[DFT (r2SCAN)] CuF2 in P21/c: formation energy per atom = -1.81 eV/atom; vs measured: CuF2 (monoclinic, P21/c): formation enthalpy -538.9 kJ/mol (298 K)